Computed values

r²SCAN predicts that intermetallic MgNiIn [No. 62] has a formation enthalpy of -0.19 eV/atom.
PET-MAD-S 1.6 (machine-learned potential) predicts that MgCd3SeTe3 [No. 156] has a formation enthalpy of -0.74 eV/atom.
PET-MAD-S 1.6 (machine-learned potential) gives L12 Pt3Cd a formation enthalpy of -0.24 eV/atom.
r²SCAN predicts that LuPdCuCd [F-43m] has a formation enthalpy of -0.46 eV/atom.
r²SCAN gives MnRhGa [P3m1] a formation enthalpy of -0.52 eV/atom.
optPBE-vdW gives intermetallic MgCdTaPd9 [No. 139] (remark: doubtful: it includes the strain energy of another functional's geometry) a formation enthalpy of -0.43 eV/atom.
HSE06+D3(BJ) gives MgTl2S4 [R-3m] a formation enthalpy of -0.69 eV/atom.
r²SCAN+rVV10 predicts that intermetallic BaMgCdBi2 [No. 156] has a formation enthalpy of -0.67 eV/atom.
r²SCAN predicts that CsMoS2 (cesium molybdenum sulfide) [No. 215] has a formation enthalpy of -0.91 eV/atom.
MACE-MPA-0 (machine-learned potential) gives Mn2Fe [C2/c] a formation enthalpy of -0.03 eV/atom.
r²SCAN predicts that intermetallic VMnNi4 [No. 12] has a formation enthalpy of -0.16 eV/atom.
r²SCAN gives CaYPtCu [Amm2] a formation enthalpy of -0.71 eV/atom.
r²SCAN predicts that Ni4PdAlAs (nickel palladium aluminum arsenide) [No. 123] has a formation enthalpy of -0.41 eV/atom.
r²SCAN predicts that CsCa(CO3)F [No. 189] has a formation enthalpy of -2.62 eV/atom.
r²SCAN gives AuSnSb (gold tin antimonide) [No. 61] a formation enthalpy of -0.12 eV/atom.
HSE gives Zn2SnSiN4 [No. 7] a formation enthalpy of -0.42 eV/atom.